Simulation summary

According to r2SCAN+rVV10, hexagonal MgCdZnSe$_3$ (P6$_3$mc) has a cell volume V of 307.1 Å³ and a number of formula units Z of 2.

At the r2SCAN+rVV10 level, tetragonal TlInF$_3$ (I4/mmm) shows a unit cell volume of 363.4 Å³ and a number of atoms in the cell of 20.

At the DFT (PBE) level, KYF4 (R-3m) shows a volume of the conventional unit cell (hexagonal axes, 18 atoms) of 298.4 Å³.

According to rVV10, Sn2Te3 (C2/m) has a volume of the unit cell (Z = 2) of 334.3 Å³.